{"formula": "Ge3SiO8", "sg": "P3221", "case": "Al on Ge's site, site 3a at 0.27 0 2/3", "xc": "r2SCAN with HSE06 band edges", "remark": "further charges may be stable", "charge-state transition level (0/-) referenced to the VBM [eV]": 2.29, "charge-state transition level (0/-) under the CBM [eV]": 3.56}
{"formula": "orthorhombic MoO3", "sg": "No. 33", "case": "point defect V_{Mo}", "xc": "r2SCAN with HSE06 band edges", "remark": "further charges may be stable", "charge-state transition level (2-/6-) referenced to the VBM [eV]": 2.75, "charge-state transition level (2-/6-) under the CBM [eV]": 0.33}
{"formula": "MgSnSb2", "sg": "I-42d", "case": "Mg vacancy", "xc": "HSE", "remark": "further charges may be stable", "charge-state transition level (0/2-) referenced to the VBM [eV]": 0.45, "charge-state transition level (0/2-) under the CBM [eV]": 0.57}
{"formula": "beta-BeO", "case": "point defect Li_{Be}", "xc": "DD-RSH-CAM", "remark": "further charges may be stable", "charge-state transition level (0/-) referenced to the VBM [eV]": 2.63, "charge-state transition level (0/-) under the CBM [eV]": 8.71}
{"formula": "rhombohedral Ba3Lu4O9", "sg": "No. 146", "case": "point defect H_{i}", "xc": "r2SCAN with HSE06 band edges", "charge-state transition level (+/-) referenced to the VBM [eV]": 2.96, "charge-state transition level (+/-) under the CBM [eV]": 2.03}
{"formula": "CaGa2O4", "sg": "Pna21", "case": "Mg on Ga's site, site 4a at 0.15 0.24 0.35", "xc": "r2SCAN with HSE06 band edges", "charge-state transition level (2+/0) referenced to the VBM [eV]": 0.73, "charge-state transition level (2+/0) under the CBM [eV]": 4.14, "charge-state transition level (0/-) referenced to the VBM [eV]": 1.36, "charge-state transition level (0/-) under the CBM [eV]": 3.51}
{"formula": "MgHg3Se4", "sg": "P-43m", "case": "Se vacancy", "xc": "r2SCAN+rVV10 with HSE06 band edges", "remark": "further charges may be stable", "charge-state transition level (2+/0) referenced to the VBM [eV]": 0.67, "charge-state transition level (2+/0) under the CBM [eV]": 0.10}
{"formula": "trigonal BaMg5As4", "sg": "No. 164", "case": "point defect V_{Mg}, 2d position, fractional coordinates 1/3, 2/3, 0.66", "xc": "r2SCAN with HSE06 band edges", "remark": "further charges may be stable", "charge-state transition level (4+/-) referenced to the VBM [eV]": 0.03, "charge-state transition level (4+/-) under the CBM [eV]": 1.36, "charge-state transition level (-/2-) referenced to the VBM [eV]": 0.04, "charge-state transition level (-/2-) under the CBM [eV]": 1.34}
{"formula": "orthorhombic CuNbS3", "sg": "No. 62", "case": "point defect Cl_{S}, Wyckoff 4c, x = 0.42, y = 0.25, z = 0.1", "xc": "HSE", "remark": "further charges may be stable", "charge-state transition level (+/0) referenced to the VBM [eV]": 0.72, "charge-state transition level (+/0) under the CBM [eV]": 0.30}
{"formula": "amorphous InGaZnO4", "case": "Tl on Ga's site, mean over sites", "xc": "HSE", "remark": "this method failed its lab check; a learned potential made the glass; often metastable", "charge-state transition level (0/-) referenced to the VBM [eV]": 3.02, "charge-state transition level (0/-) under the CBM [eV]": -0.30, "charge-state transition level (-/2-) referenced to the VBM [eV]": 2.28, "charge-state transition level (-/2-) under the CBM [eV]": 0.45, "charge-state transition level (0/2-) referenced to the VBM [eV]": 2.68, "charge-state transition level (0/2-) under the CBM [eV]": 0.01}
{"formula": "ordered Hf0.5Zr0.5O2", "sg": "No. 7", "case": "(Sr_{Hf}–V_{O}) defect complex, ordered arrangement of the alloy atoms", "xc": "r²SCAN", "remark": "the host may rearrange around Sr_Hf–v_O(+2)", "charge-state transition level (2+/0) referenced to the VBM [eV]": 0.00}
{"formula": "LaBi3Se6", "sg": "P21/m", "case": "Se vacancy, site 2e at 0.57 0.25 0.4", "xc": "r2SCAN+rVV10 with HSE06 band edges", "remark": "further charges may be stable", "charge-state transition level (2+/0) referenced to the VBM [eV]": 0.61, "charge-state transition level (2+/0) under the CBM [eV]": 0.96, "charge-state transition level (0/2-) referenced to the VBM [eV]": 1.20, "charge-state transition level (0/2-) under the CBM [eV]": 0.38}
{"formula": "orthorhombic germanous oxide (GeO)", "sg": "Pca21", "case": "Er substituting for Ge", "xc": "r2SCAN+rVV10 with HSE06 band edges", "remark": "further charges may be stable; 4f levels left out", "charge-state transition level (+/-) referenced to the VBM [eV]": 1.57, "charge-state transition level (+/-) under the CBM [eV]": 1.15}
{"formula": "hexagonal La2O3", "sg": "No. 164", "case": "(N_{O}–Y_{La}) defect complex", "xc": "HSE", "remark": "the host may rearrange around N_O–Y_La(+2)", "charge-state transition level (2+/0) referenced to the VBM [eV]": 2.10, "charge-state transition level (2+/0) under the CBM [eV]": 3.20}
{"formula": "orthorhombic Ga2O3", "sg": "No. 60", "case": "point defect F_{O}, Wyckoff 4c, x = 0, y = 0.95, z = 0.25", "xc": "DD-RSH-CAM", "charge-state transition level (+/0) referenced to the VBM [eV]": 5.43, "charge-state transition level (+/0) under the CBM [eV]": 0.01}
{"formula": "a-O66.67Ti33.33", "case": "point defect Ba_{Ti}, avg. over sites", "xc": "r²SCAN", "remark": "the same calculation in HSE06 failed its lab check; a learned potential made the glass", "charge-state transition level (0/-) referenced to the VBM [eV]": 1.65, "charge-state transition level (-/2-) referenced to the VBM [eV]": 0.51, "charge-state transition level (0/2-) referenced to the VBM [eV]": 1.08}